First-principles data

r2SCAN run on AgCeNSe in P4/nmm finished: total magnetic moment = 0.00 μB per formula unit
r²SCAN+U run on tantalum vanadium oxide (Ta2V4O9) in P-1 finished: total magnetic moment = 0.00 μB per formula unit
r²SCAN+U run on Cr3O8 in Pnnm finished: total magnetic moment = 2.00 μB per formula unit
r²SCAN+U run on KFe2SbO5 in P3 (remark: the magnetic order is undecided) finished: total magnetic moment = 5.00 μB per formula unit
DSH run on potassium sodium manganese hydride (KNaMnH6) in P42/mmc (remark: another spin order may be lower) finished: total magnetic moment = 3.00 μB per formula unit
r²SCAN+rVV10 run on cesium yttrium plutonium selenide (Cs2YPuSe4) in P2/m finished: total magnetic moment = 5.00 μB per formula unit
r2SCAN run on Bi12BO20 in I23 finished: total magnetic moment = 1.00 μB per formula unit
PBEsol run on orthorhombic indium(III) tungstate finished: total magnetic moment = 0.00 μB per formula unit
r2SCAN run on strontium ruthenium niobium oxide (Sr2RuNbO6) in P21/c finished: total magnetic moment = 1.0 μB per formula unit
r2SCAN run on Au2Cd3 intermetallic in R-3m finished: total magnetic moment = 0.00 μB per formula unit
r2SCAN run on ruthenium iridium boride (Ru2Ir2B3) in P63/mmc finished: total magnetic moment = 0.00 μB per formula unit
r2SCAN run on GeSiO4 in P3121 finished: total magnetic moment = 0.00 μB per formula unit
r²SCANh run on BiRhTi4Sn14O40 in P-1 finished: total magnetic moment = 2.00 μB per formula unit
r2SCAN run on silver ruthenium oxide (Ag2RuO4) in C2/m finished: total magnetic moment = 0.00 μB per formula unit
revTPSS run on manganese iron boride (MnFeB) in Fmmm finished: total magnetic moment = 2.97 μB per formula unit
r2SCAN run on B19 MoRh in Pmma finished: total magnetic moment = 0.00 μB per formula unit